DFT-r2SCAN run on zeta-Mn2N (Pbcn) finished: lattice vibrational entropy at 50 K = 3.3 J/(mol K), lattice vibrational entropy at 100 K = 16.8 J/(mol K), lattice vibrational entropy at 200 K = 45.9 J/(mol K), lattice vibrational entropy at 298 K = 69.6 J/(mol K), lattice vibrational entropy at 600 K = 117.0 J/(mol K), lattice vibrational entropy at 1000 K = 154.2 J/(mol K)
r²SCAN+rVV10 run on ZnGdCsTe3 (Cmcm, No. 63) finished: lattice vibrational entropy at 50 K = 60.0 J/(mol K), lattice vibrational entropy at 100 K = 135.0 J/(mol K), lattice vibrational entropy at 200 K = 229.2 J/(mol K), lattice vibrational entropy at 298 K = 286.8 J/(mol K), lattice vibrational entropy at 600 K = 390.6 J/(mol K), lattice vibrational entropy at 1000 K = 466.8 J/(mol K)
DFT-r2SCAN run on SnMnSr (P4/nmm, No. 129) finished: molar heat capacity at constant volume at 50 K = 33.0 J/(mol K), molar heat capacity at constant volume at 100 K = 58.2 J/(mol K), molar heat capacity at constant volume at 200 K = 69.9 J/(mol K), molar heat capacity at constant volume at 298 K = 72.6 J/(mol K), molar heat capacity at constant volume at 600 K = 74.4 J/(mol K), molar heat capacity at constant volume at 1000 K = 74.7 J/(mol K)
DFT-r2SCAN run on Mn3InC (Pm-3m) finished: heat capacity at constant pressure (T = 300 K) = 111.0 J/(mol K), specific heat capacity at 300 K = 0.381 J/(g K), Cel = 1.5 J/(mol K)
PBEsol+DMFT run on GaTi2C (R3m, No. 160) finished: electronic specific heat coefficient = 3.040 mJ/(mol K²)
r²SCAN+rVV10 run on Bi5AuCa6 (Cmmm, No. 65) finished: energy above the convex hull = 116 meV/atom, cohesive energy Ec = 3.34 eV per atom, total density of states (TDOS) at EF = 0.42 per eV per atom, bare electronic specific heat coefficient γ = 11.8 mJ/(mol K²), D_calc = 7.02 g/cm3, formation enthalpy with spin-orbit coupling = -0.852 eV per atom
PBEsol+DMFT run on Ga5Pd4Co (P4/mmm, No. 123), same cell size and shape as CoPd4Al5 finished: electronic specific heat coefficient = 15.34 mJ/(mol K²)
PBEsol+DMFT run on TaSnTiSe6 (P3m1, No. 156) finished: electronic specific heat coefficient = 8.361 mJ/(mol K²)
PET-MAD, harmonic, on a structure that the potential relaxed and DFT didn't run on Y3S5 (P2_1/c, No. 14) finished: upper edge divided by lower edge of the lowest-frequency gap in the phonon spectrum computed with a machine-learning force field (1 without a gap) = 1.12, zero-point energy from a machine-learned potential = 37.7 meV/atom, MLIP vibrational entropy S_vib at 298 K = 230.4 J/(mol K)
PBEsol+DMFT run on Ti4IrCo (P4/mmm) finished: electronic specific heat coefficient = 11.442 mJ/(mol K²)
DFT-r2SCAN run on Rh3La (P6_3/mmc, No. 194) finished: energy above the convex hull = 0.0 meV/atom, cohesive energy Ec = 5.62 eV per atom, total density of states (TDOS) at EF = 0.86 per eV per atom, bare electronic specific heat coefficient γ = 8.12 mJ/(mol K²), D_calc = 10.29 g/cm3
DFT-r2SCAN run on MgGe2 (R-3m, No. 166) finished: energy above the convex hull = 127 meV/atom, cohesive energy Ec = 3.20 eV per atom, total density of states (TDOS) at EF = 0.25 per eV per atom, bare electronic specific heat coefficient γ = 1.77 mJ/(mol K²), D_calc = 4.53 g/cm3